Computed values

compound & symmetry & system & measured & method & result \\
\hline
intermetallic TaRuNiAl & F-43m & - & - & r2SCAN meta-GGA & lowest optical phonon at the zone centre (negative if imaginary) 149.9 cm⁻¹ \\
matlockite-type PbFI & - & - & - & r2SCAN meta-GGA & lowest optical phonon at the zone centre (negative if imaginary) 36.15 cm⁻¹ \\
intermetallic TiCu2Ga & P63/mmc & - & - & SevenNet-l3i5 (machine-learned potential) & lowest optical phonon at the zone centre (negative if imaginary) 78.69 cm⁻¹ \\
cubic BaF2 & Fm-3m & -1.6% biaxial strain in the (110) plane & unstrained BaF2 (fluorite, Fm-3m): thermal conductivity = 12 W/(m K) (300 K) & DFT (PBEsol) & lowest optical phonon at the zone centre (negative if imaginary) 184.2 cm⁻¹; mean lattice thermal conductivity at 300 K 7.736 W/(m K); mean lattice thermal conductivity at 300 K with a single isotope of each element 7.758 W/(m K) \\
intermetallic MnAgZnIn & P4mm & -1.5% [110] uniaxial strain & - & r2SCAN meta-GGA & lowest optical phonon at the zone centre (negative if imaginary) 73.39 cm⁻¹ \\
intermetallic Cd4Co & I4/m & - & - & DFT (PBEsol) & lowest optical phonon at the zone centre (negative if imaginary) 57.04 cm⁻¹ \\
ordered Ta0.5Nb0.5Pd & P4mm & - & - & r2SCAN meta-GGA & lowest optical phonon at the zone centre (negative if imaginary) 130.0 cm⁻¹ \\
intermetallic YIr2Ga2 & I4/mmm & - & - & MACE-MPA-0 (machine-learned potential) & lowest optical phonon at the zone centre (negative if imaginary) 92.30 cm⁻¹ \\